HSE06 hybrid DFT gives Mg on Si's site next to interstitial Li in α-quartz SiO2 (space group P3221) (remark: the host may rearrange around Mg_Si–Li_i(+2); the host may rearrange around Mg_Si(+1); a lower state of Mg_Si(+1) may be missing) an Eb for Mg_Si^{1+} + Li_i^{1+} → (Mg_Si-Li_i)^{2+} (isolated defects minus complex) of 0.03 eV.
HSE06 hybrid DFT predicts that a C–N defect pair (C_O–N_O) in baddeleyite-type HfO2 (remark: the host may rearrange around C_O–N_O(+5); the host may rearrange around C_O(+6); C_O(+6) may not be converged; a level of C_O–N_O may be missing) has an Eb for C_O^{6+} + N_O^{1-} → (C_O-N_O)^{5+} (isolated defects minus complex) of 3.21 eV.